Calculated properties

rhombohedral Zn2Si (space group R-3m)
functional: optB88-vdW
density of states within about 0.2 eV of the Fermi level: 0.293 states/eV per atom

cubic Bi2Ti2O7 (space group Fd-3m)
functional: r²SCAN
density: 7.56 g/cm³
energy above competing phases: 56 meV/atom
cohesive energy: 5.45 eV/atom

orthorhombic Y2HfCo2 (space group Immm)
functional: r²SCAN
field gradient Vzz (Y): 4.93 ×10²¹ V/m²
field gradient's asymmetry (Y): 0.54
field gradient Vzz (Hf): 19.2 ×10²¹ V/m²
field gradient's asymmetry (Hf): 0.24
quadrupole coupling size (Hf): 1565 MHz
highest NQR line (Hf): 333 MHz

orthorhombic Fe7Al3H2 (space group Cmmm)
functional: r²SCAN
net moment: 1.42 μB/atom

tetragonal Rb3Au2I (space group I4/mmm)
functional: r²SCAN
energy of formation: -0.73 eV/atom

tetragonal B2NP (space group P-4m2), -1.2% biaxial strain in the (110) plane
functional: r²SCAN
strain normal to the (110) plane: 0.513 %

rhombohedral SnCd3SSe3 (space group R3m), at 1.5 GPa
functional: PBEsol
lowest optical phonon at the zone centre (negative if imaginary): 53.16 cm⁻¹

trigonal LaAu3C3 (space group P3m1)
functional: r²SCAN
volume: 17.9 Å³/atom

rhombohedral NaCeIn2I6 (space group R3)
functional: r²SCAN+U
electron density of states mass: 21 m_e
effective density of conduction states at 300 K: 2.4e+21 per cm³
distance to the next conduction band of its spin: 0.00 eV
distance to the conduction bottom of the other spin: 0.89 eV
hole mass: 1.6 m_e
hole density of states mass: 1.7 m_e

tetragonal CaCuPdF6 (space group P42nm)
functional: r²SCAN+U
electrons per atom (filled shells, Cu 3d): 9.1
band centre from the valence band top (filled shells, Cu 3d): -3.76 eV
electrons per atom (filled shells, Pd 4d): 8.3
band centre from the valence band top (filled shells, Pd 4d): -1.83 eV
electrons per atom (filled shells, F 2p): 5.7
band centre from the valence band top (filled shells, F 2p): -3.89 eV

tetragonal ScNi2Si2 (space group P4/nmm)
functional: r²SCAN
unscreened plasma energy of free electrons: 5.03 eV
least unscreened plasma energy over polarisations: 4.47 eV
lowest plasmon: 18.35 eV
sunlight absorbed by an opaque piece: 43 %
daylight through a 10 nm film: 34 %
width of hyperbolic range: 0.00 eV

trigonal CaMg2N2 (space group P-3m1), valence-band holes
functional: HSE06+SOC
Seebeck coefficient at 900 K (doping 1e+18 per cm³): 789 μV/K
Seebeck coefficient at 900 K (doping 1e+19 per cm³): 591 μV/K
Seebeck coefficient at 900 K (doping 1e+20 per cm³): 395 μV/K
Seebeck coefficient at 900 K (doping 1e+21 per cm³): 214 μV/K

rhombohedral NH4Be2(BO3)F2 (space group R3)
functional: r²SCAN+rVV10
hole mass (in the ab plane): 2.6 m_e

Sc6SeS5 (space group C2/m), (010) surface, 5.5 Å film
functional: r²SCAN+SOC
remark: doubtful: it includes the strain energy of another functional's geometry
surface energy: 1.17 J/m2

C10H8F3LiN4O (space group P-1)
functional: r²SCAN+rVV10
field gradient Vzz (Li): 0.105 ×10²¹ V/m²
field gradient's asymmetry (Li): 0.75
quadrupole coupling size (Li): 0.102 MHz
highest NQR line (Li): 0.055 MHz
field gradient Vzz (O): -18.7 ×10²¹ V/m²
field gradient's asymmetry (O): 0.82

GaBAsSb (space group P3m1)
functional: PBEsol
volume: 20.3 Å³/atom

orthorhombic Ra4Cu2Sc2O9 (space group Fmmm)
functional: r²SCAN
energy of formation: -2.61 eV/atom

tetragonal Cu2InGaS4 (space group I-42m)
functional: r²SCAN
median energy of the optical transitions: 5.177 eV

tetragonal YTaRu2Os2Sn2 (space group P-4m2)
functional: HSE06
calculated band gap: 0.48 eV

monoclinic Zr2V4Si3C3 (space group C2/c)
functional: r²SCAN
reflectance (450 nm): 46 %
reflectance (550 nm): 48 %
reflectance (633 nm): 52 %
reflectance (650 nm): 53 %

SrHfO3/KTaO3 (substrate: SrHfO3(001))
functional: a dielectric-dependent hybrid+SOC
hole barrier from the first layer into the second: -0.513 eV
calculated first layer's gap: 6.437 eV
calculated second layer's gap: 3.568 eV

rhombohedral B4C, on the r2SCAN structure
functional: an optimally tuned hybrid
calculated least direct gap: 2.75 eV
experiment: band gap 2.1 eV (rhombohedral, 298 K, listed as direct)

(100)-oriented tetragonal BeS surface (space group P42/mnm), top layer Be, then S, from the bulk band edges
functional: r²SCAN
surface electron affinity: 3.01 eV

Mn on amorphous ZrO2
functional: r²SCAN
remark: a learned potential made the glass; this method failed a lab check: effective work function on HfO₂
effective work function: 4.20 eV

monoclinic CoPdPt6Ge4 (space group Pm)
functional: optPBE-vdW
density of states within about 0.4 eV of the Fermi level: 0.403 states/eV per atom

monoclinic Fe2O(SO4)2 (space group C2/m)
functional: r²SCAN+U
shear modulus: 35.8 GPa
Young's modulus: 88.7 GPa
Poisson ratio: 0.24
density: 3.42 g/cm³
hydrostatic bulk modulus: 37.1 GPa
universal anisotropy index: 2.8

elpasolite Cs2AgBiBr6
functional: TM
volume: 35.4 Å³/atom

cubic Ag3NbS4 (space group P-43m), S self-interstitial
functional: HSE06
transition level above valence band (+1/0): 0.18 eV
transition level below conduction band (+1/0): 2.38 eV
transition level above valence band (0/-1): 2.08 eV
transition level below conduction band (0/-1): 0.47 eV

tetragonal Sc2ZnSi2 (space group P4/mbm)
functional: PBEsol
lowest optical phonon at the zone centre (negative if imaginary): 83.80 cm⁻¹
resistivity from phonons at 300 K (in the basal plane): 19.93 μΩ cm
resistivity from phonons at 300 K (along c): 28.74 μΩ cm
electron-phonon coupling constant λ: 0.163
electrons' mean free path at 300 K: 14.53 nm

beta-O (space group R-3m), +2% biaxial strain in the (0001) plane, other dimensions held
functional: HSE06+D3
mean electron mass: 2.72 m_e

Ti2GaN (space group P63/mmc), N migration by the vacancy mechanism, path: the easiest
functional: r²SCAN on a learned potential's paths
migration barrier: 3.37 eV

rhombohedral VMo6 (space group R-3m)
functional: r²SCAN
volume: 15.3 Å³/atom